Calculated properties

compound & space group & system & theory & remark & result \\
\hline
β-Si3N4 & - & Hf_Si & HSE06 & some electrons of Hf_Si(-2) may be the host's own & net spin moment at charge -2 0 μB \\
4H-SiC & - & C_i-O_i associate & HSE06 & - & net spin moment at charge +2 0 μB; net spin moment at charge +1 1 μB; net spin moment at charge 0 0 μB; net spin moment at charge -1 1 μB; net spin moment at charge -2 0 μB \\
alpha-quartz SiO2 & P3221 & C_O-K_i associate & HSE06 & - & net spin moment at charge +1 2 μB; net spin moment at charge 0 1 μB; net spin moment at charge -1 0 μB \\
GaN & - & Mn_Ga-Sc_Ga associate & HSE06 & - & net spin moment at charge +2 2 μB; net spin moment at charge +1 3 μB; net spin moment at charge 0 4 μB; net spin moment at charge -1 5 μB \\
h-BN & P63/mmc & Al_B-Be_B associate & HSE06 & - & net spin moment at charge +1 2 μB; net spin moment at charge 0 1 μB; net spin moment at charge -1 0 μB \\
monoclinic ZrO2 & P21/c & Hf on Zr's site next to Mg on Zr's site & HSE06 & - & net spin moment at charge 0 0 μB; net spin moment at charge -2 0 μB \\
wurtzite AlN & P63mc & Y on Al's site next to a vacancy of N & HSE06 & another spin is within 0.1 eV & net spin moment at charge -1 2 μB \\
cubic BAs & F-43m & V_As-V_B associate & HSE06 & v_As–v_B(-2) can rearrange into a lower defect; v_As–v_B can rearrange into a lower defect & net spin moment at charge -2 0 μB \\